Simulation summary

Formula	Space group	Method	Result
CuPt₂Ge	P4/mmm	r²SCAN	5d orbital population per Pt atom (occupied states) 9.0; platinum 5d band centre (filled states only, Fermi level at zero) -4.01 eV; 3d orbital population per Cu atom (occupied states) 9.8; copper 3d band centre (filled states only, Fermi level at zero) -2.87 eV; 4s orbital population per Ge atom (occupied states) 1.5; germanium 4s band centre (filled states only, Fermi level at zero) -9.71 eV
Sn₂AgLa	P4/nmm	r²SCAN	5s orbital population per Sn atom (occupied states) 1.5; tin 5s band centre (filled states only, Fermi level at zero) -6.92 eV; 5p orbital population per Sn atom (occupied states) 2.7; tin 5p band centre (filled states only, Fermi level at zero) -1.93 eV
Ga₂Co₂Sr	I4/mmm	r²SCAN	3d orbital population per Co atom (occupied states) 7.9; cobalt 3d band centre (filled states only, Fermi level at zero) -1.76 eV; 4s orbital population per Ga atom (occupied states) 1.4; gallium 4s band centre (filled states only, Fermi level at zero) -6.44 eV; 4p orbital population per Ga atom (occupied states) 2.6; gallium 4p band centre (filled states only, Fermi level at zero) -2.26 eV
Mo₂YBa₃O₉	Cm	r2SCAN+U	5p orbital population per Ba atom (occupied states) 5.9; barium 5p band centre (filled states only, valence band top at zero) -12.32 eV; 4d orbital population per Y atom (occupied states) 1.3; yttrium 4d band centre (filled states only, valence band top at zero) -3.89 eV; 4d orbital population per Mo atom (occupied states) 3.6; molybdenum 4d band centre (filled states only, valence band top at zero) -4.38 eV
Bi₂PtSrBa₃	Immm	r2SCAN+rVV10	5p orbital population per Ba atom (occupied states) 6.0; barium 5p band centre (filled states only, valence band top at zero) -13.63 eV; 5d orbital population per Pt atom (occupied states) 9.5; platinum 5d band centre (filled states only, valence band top at zero) -2.91 eV; 6s orbital population per Bi atom (occupied states) 1.9; bismuth 6s band centre (filled states only, valence band top at zero) -9.31 eV
Zr2MoAl3	R-3m	r²SCAN	4d orbital population per Zr atom (occupied states) 3.0; zirconium 4d band centre (filled states only, Fermi level at zero) -1.69 eV; 4d orbital population per Mo atom (occupied states) 5.5; molybdenum 4d band centre (filled states only, Fermi level at zero) -1.91 eV; 3p orbital population per Al atom (occupied states) 2.3; aluminum 3p band centre (filled states only, Fermi level at zero) -3.14 eV
GaRu₂Sc₈	Imm2	r²SCAN	4p orbital population per Ga atom (occupied states) 2.9; gallium 4p band centre (filled states only, Fermi level at zero) -2.12 eV
C₁₅H₁₀ClNO₄S	P1̄	r2SCAN+rVV10	2p orbital population per C atom (occupied states) 2.7; carbon 2p band centre (filled states only, valence band top at zero) -5.00 eV; 1s orbital population per H atom (occupied states) 0.6; hydrogen 1s band centre (filled states only, valence band top at zero) -6.16 eV; 2p orbital population per O atom (occupied states) 4.7; oxygen 2p band centre (filled states only, valence band top at zero) -4.28 eV